{"formula": "hexagonal Y3O", "sg": "P6_322, No. 182", "xc": "DFT (r2SCAN)", "energy above hull [meV/atom]": 94, "cohesive energy [eV/atom]": 5.32, "states at Fermi level [per eV per atom]": 0.86, "unenhanced Sommerfeld coefficient [mJ/(mol K²)]": 8.12, "density [g/cm³]": 5.02}
{"formula": "orthorhombic Zr3SnN", "sg": "Cmcm, No. 63", "xc": "DFT (r2SCAN)", "energy above hull [meV/atom]": 0.0, "cohesive energy [eV/atom]": 6.17, "states at Fermi level [per eV per atom]": 0.39, "unenhanced Sommerfeld coefficient [mJ/(mol K²)]": 4.65, "density [g/cm³]": 7.35, "formation energy with spin-orbit coupling [eV/atom]": -1.144}
{"formula": "tetragonal Zr2NbIr9", "sg": "P4/mmm, No. 123", "xc": "DFT (r2SCAN)", "energy above hull [meV/atom]": 0.0, "cohesive energy [eV/atom]": 7.60, "states at Fermi level [per eV per atom]": 0.50, "unenhanced Sommerfeld coefficient [mJ/(mol K²)]": 14.0, "density [g/cm³]": 18.2, "formation energy with spin-orbit coupling [eV/atom]": -0.760}
{"formula": "monoclinic MgPd5", "sg": "C2/m, No. 12", "xc": "DFT (r2SCAN)", "energy above hull [meV/atom]": 2, "cohesive energy [eV/atom]": 4.03, "states at Fermi level [per eV per atom]": 1.21, "unenhanced Sommerfeld coefficient [mJ/(mol K²)]": 17.04, "density [g/cm³]": 10.21}
{"formula": "Cr2Pd9Te", "sg": "P4/mmm", "xc": "DFT (r2SCAN)", "energy above hull [meV/atom]": 37, "cohesive energy [eV/atom]": 4.01, "states at Fermi level [per eV per atom]": 1.17, "unenhanced Sommerfeld coefficient [mJ/(mol K²)]": 33.1, "density [g/cm³]": 10.69, "formation energy with spin-orbit coupling [eV/atom]": -0.158}
{"formula": "monoclinic Ta2TeSe2", "sg": "P2_1/m, No. 11", "xc": "DFT (r2SCAN)", "energy above hull [meV/atom]": 13, "cohesive energy [eV/atom]": 5.36, "states at Fermi level [per eV per atom]": 0.39, "unenhanced Sommerfeld coefficient [mJ/(mol K²)]": 4.55, "density [g/cm³]": 9.79, "formation energy with spin-orbit coupling [eV/atom]": -0.711}
{"formula": "tetragonal LaFeAl5", "sg": "P4/mmm, No. 123", "xc": "DFT (r2SCAN)", "energy above hull [meV/atom]": 139, "cohesive energy [eV/atom]": 4.05, "states at Fermi level [per eV per atom]": 0.26, "unenhanced Sommerfeld coefficient [mJ/(mol K²)]": 4.34, "density [g/cm³]": 4.11}
{"formula": "La3Ag2Sn4", "sg": "C2/m", "xc": "DFT (r2SCAN)", "energy above hull [meV/atom]": 22, "cohesive energy [eV/atom]": 4.11, "states at Fermi level [per eV per atom]": 0.36, "unenhanced Sommerfeld coefficient [mJ/(mol K²)]": 7.65, "density [g/cm³]": 7.40, "formation energy with spin-orbit coupling [eV/atom]": -0.714}
{"formula": "tetragonal La15Y4In", "sg": "P4/mmm, No. 123", "xc": "DFT (r2SCAN)", "energy above hull [meV/atom]": 15, "cohesive energy [eV/atom]": 3.96, "states at Fermi level [per eV per atom]": 1.02, "unenhanced Sommerfeld coefficient [mJ/(mol K²)]": 48.2, "density [g/cm³]": 5.86}
{"formula": "orthorhombic Mn5Co6Ru", "sg": "Cmmm, No. 65", "xc": "DFT (r2SCAN)", "energy above hull [meV/atom]": 54, "cohesive energy [eV/atom]": 4.34, "states at Fermi level [per eV per atom]": 0.69, "unenhanced Sommerfeld coefficient [mJ/(mol K²)]": 19.6, "density [g/cm³]": 8.49}
{"formula": "cubic ScPdPtCu", "sg": "F-43m, No. 216", "xc": "DFT (r2SCAN)", "energy above hull [meV/atom]": 85, "cohesive energy [eV/atom]": 5.19, "states at Fermi level [per eV per atom]": 0.46, "unenhanced Sommerfeld coefficient [mJ/(mol K²)]": 4.32, "density [g/cm³]": 11.11, "formation energy with spin-orbit coupling [eV/atom]": -0.744}
{"formula": "orthorhombic CaPd5Sb3", "sg": "Cmcm, No. 63", "xc": "DFT (r2SCAN)", "energy above hull [meV/atom]": 58, "cohesive energy [eV/atom]": 3.94, "states at Fermi level [per eV per atom]": 0.40, "unenhanced Sommerfeld coefficient [mJ/(mol K²)]": 8.37, "density [g/cm³]": 8.24, "formation energy with spin-orbit coupling [eV/atom]": -0.580}
{"formula": "orthorhombic Fe3Co", "sg": "Cmmm, No. 65", "xc": "DFT (r2SCAN)", "energy above hull [meV/atom]": 4, "cohesive energy [eV/atom]": 4.81, "states at Fermi level [per eV per atom]": 0.38, "unenhanced Sommerfeld coefficient [mJ/(mol K²)]": 3.56, "density [g/cm³]": 8.20}
{"formula": "Ti3PdAl2C", "sg": "Fd-3m", "xc": "DFT (r2SCAN)", "energy above hull [meV/atom]": 0.0, "cohesive energy [eV/atom]": 5.52, "states at Fermi level [per eV per atom]": 0.91, "unenhanced Sommerfeld coefficient [mJ/(mol K²)]": 14.98, "density [g/cm³]": 5.35}
{"formula": "tetragonal Sr2RhCu3Sb4", "sg": "P-4m2, No. 115", "xc": "DFT (r2SCAN)", "energy above hull [meV/atom]": 121, "cohesive energy [eV/atom]": 3.62, "states at Fermi level [per eV per atom]": 0.36, "unenhanced Sommerfeld coefficient [mJ/(mol K²)]": 8.5, "density [g/cm³]": 7.08, "formation energy with spin-orbit coupling [eV/atom]": -0.529}
{"formula": "ScMnP", "sg": "P-62m", "xc": "DFT (r2SCAN)", "energy above hull [meV/atom]": 24, "cohesive energy [eV/atom]": 4.65, "states at Fermi level [per eV per atom]": 0.32, "unenhanced Sommerfeld coefficient [mJ/(mol K²)]": 2.25, "density [g/cm³]": 4.71}
{"formula": "Cu5Au2Al2", "sg": "C2/m", "xc": "DFT (r2SCAN)", "energy above hull [meV/atom]": 76, "cohesive energy [eV/atom]": 3.86, "states at Fermi level [per eV per atom]": 0.28, "unenhanced Sommerfeld coefficient [mJ/(mol K²)]": 6.03, "density [g/cm³]": 10.24, "formation energy with spin-orbit coupling [eV/atom]": -0.154}
{"formula": "orthorhombic Sr6PdAg5", "sg": "Cmmm, No. 65", "xc": "DFT (r2SCAN)", "energy above hull [meV/atom]": 66, "cohesive energy [eV/atom]": 2.72, "states at Fermi level [per eV per atom]": 0.72, "unenhanced Sommerfeld coefficient [mJ/(mol K²)]": 20.3, "density [g/cm³]": 5.63}
{"formula": "orthorhombic HoMnGe", "sg": "Pnma, No. 62", "xc": "DFT (r2SCAN)", "energy above hull [meV/atom]": 0.0, "states at Fermi level [per eV per atom]": 0.82, "unenhanced Sommerfeld coefficient [mJ/(mol K²)]": 5.79, "density [g/cm³]": 8.30, "net moment without 4f moments [μB per formula unit]": 0.00}
{"formula": "monoclinic Ni3RhB2", "sg": "C2/m, No. 12", "xc": "DFT (r2SCAN)", "energy above hull [meV/atom]": 58, "cohesive energy [eV/atom]": 5.55, "states at Fermi level [per eV per atom]": 0.39, "unenhanced Sommerfeld coefficient [mJ/(mol K²)]": 5.52, "density [g/cm³]": 8.29}
{"formula": "tetragonal Pd4Pt4Cu", "sg": "I4/mmm, No. 139", "xc": "DFT (r2SCAN)", "energy above hull [meV/atom]": 26, "cohesive energy [eV/atom]": 4.83, "states at Fermi level [per eV per atom]": 1.44, "unenhanced Sommerfeld coefficient [mJ/(mol K²)]": 30.51, "density [g/cm³]": 15.89, "formation energy with spin-orbit coupling [eV/atom]": -0.053}
{"formula": "cubic Hf2Rh6C", "sg": "Fm-3m, No. 225", "xc": "DFT (r2SCAN)", "energy above hull [meV/atom]": 0.0, "cohesive energy [eV/atom]": 6.65, "states at Fermi level [per eV per atom]": 0.69, "unenhanced Sommerfeld coefficient [mJ/(mol K²)]": 14.67, "density [g/cm³]": 12.93, "formation energy with spin-orbit coupling [eV/atom]": -0.757}
{"formula": "rhombohedral InGaO2", "sg": "R-3m, No. 166", "xc": "DFT (r2SCAN)", "energy above hull [meV/atom]": 49, "cohesive energy [eV/atom]": 4.37, "states at Fermi level [per eV per atom]": 0.017, "unenhanced Sommerfeld coefficient [mJ/(mol K²)]": 0.16, "density [g/cm³]": 7.12}
{"formula": "monoclinic Co2Ni3Pt4", "sg": "C2/m, No. 12", "xc": "DFT (r2SCAN)", "energy above hull [meV/atom]": 47, "cohesive energy [eV/atom]": 5.21, "states at Fermi level [per eV per atom]": 0.76, "unenhanced Sommerfeld coefficient [mJ/(mol K²)]": 16.11, "density [g/cm³]": 15.18, "formation energy with spin-orbit coupling [eV/atom]": -0.077}
{"formula": "tetragonal Ni4Pd3Pt", "sg": "I4/mmm, No. 139", "xc": "DFT (r2SCAN)", "energy above hull [meV/atom]": 47, "cohesive energy [eV/atom]": 4.58, "states at Fermi level [per eV per atom]": 1.22, "unenhanced Sommerfeld coefficient [mJ/(mol K²)]": 23.04, "density [g/cm³]": 12, "formation energy with spin-orbit coupling [eV/atom]": -0.006}
{"formula": "cubic Ba4Pt3", "sg": "I-43d, No. 220", "xc": "DFT (r2SCAN)", "energy above hull [meV/atom]": 15, "cohesive energy [eV/atom]": 4.40, "states at Fermi level [per eV per atom]": 0.49, "unenhanced Sommerfeld coefficient [mJ/(mol K²)]": 8.19, "density [g/cm³]": 8.34, "formation energy with spin-orbit coupling [eV/atom]": -0.737}
{"formula": "trigonal LaMgAu2Al2", "sg": "P-3m1, No. 164", "xc": "DFT (r2SCAN)", "energy above hull [meV/atom]": 31, "cohesive energy [eV/atom]": 3.98, "states at Fermi level [per eV per atom]": 0.49, "unenhanced Sommerfeld coefficient [mJ/(mol K²)]": 6.96, "density [g/cm³]": 8.06, "formation energy with spin-orbit coupling [eV/atom]": -0.735}
{"formula": "monoclinic SrCa4Zn2", "sg": "P2_1/m, No. 11", "xc": "DFT (r2SCAN)", "energy above hull [meV/atom]": 50, "cohesive energy [eV/atom]": 1.97, "states at Fermi level [per eV per atom]": 0.76, "unenhanced Sommerfeld coefficient [mJ/(mol K²)]": 12.53, "density [g/cm³]": 2.59}
{"formula": "tetragonal Ba2Ag4SnSb3", "sg": "P-4m2, No. 115", "xc": "r2SCAN+rVV10", "energy above hull [meV/atom]": 3, "cohesive energy [eV/atom]": 3.46, "states at Fermi level [per eV per atom]": 0.31, "unenhanced Sommerfeld coefficient [mJ/(mol K²)]": 7.3, "density [g/cm³]": 7.42, "formation energy with spin-orbit coupling [eV/atom]": -0.567}
{"formula": "rhombohedral NiRhSi4", "sg": "R-3m, No. 166", "xc": "DFT (r2SCAN)", "energy above hull [meV/atom]": 30, "cohesive energy [eV/atom]": 5.23, "states at Fermi level [per eV per atom]": 0.16, "unenhanced Sommerfeld coefficient [mJ/(mol K²)]": 2.28, "density [g/cm³]": 5.43}
{"formula": "cubic AuSnTe", "sg": "P2_13, No. 198", "xc": "r2SCAN+rVV10", "energy above hull [meV/atom]": 0.0, "cohesive energy [eV/atom]": 3.46, "states at Fermi level [per eV per atom]": 0.36, "unenhanced Sommerfeld coefficient [mJ/(mol K²)]": 2.52, "density [g/cm³]": 9.50, "formation energy with spin-orbit coupling [eV/atom]": -0.199}
{"formula": "monoclinic CaNiSn", "sg": "P2_1/c, No. 14", "xc": "DFT (r2SCAN)", "energy above hull [meV/atom]": 18, "cohesive energy [eV/atom]": 3.82, "states at Fermi level [per eV per atom]": 0.32, "unenhanced Sommerfeld coefficient [mJ/(mol K²)]": 2.25, "density [g/cm³]": 5.37, "formation energy with spin-orbit coupling [eV/atom]": -0.484}